DFT results

According to r²SCAN, Ba2HfRuO6 in Fm-3m has a d ln M/d ln V of 0.10 and a bulk modulus B of 178 GPa. According to r²SCAN, NaNi34Zn23GaGe5 in Amm2, no. 38 has a volume of 11.7 Å3/atom.